Calculated properties

- HfNH (F-43m), (110) surface, 5.2 Å film: sX-LDA computed smallest direct gap 1.730 eV